Computed values

Task: estimate the r2SCAN+rVV10 result for the thallium cerium vanadium selenide Tl3Ce3VSe8 (space group R-3m, no. 166).
Answer: unit cell volume (hexagonal axes) 1378 Å³ and number of formula units Z 3

Q: What does r2SCAN give for the sodium silver copper telluride NaAg2CuTe2 (space group C2/m, no. 12)?
A: The volume of the unit cell (24 atoms) is 598.8 Å³.

Task: estimate the PBE+D3(BJ) result for ordered InTe0.5Se0.5 (space group P4/mmm, no. 123).
Answer: unit-cell volume (4 atoms) 109.5 Å³

Task: estimate the r2SCAN result for Cs3AuPb4 (space group Pmmn).
Answer: volume of the unit cell 731.8 Å³ and number of formula units Z 2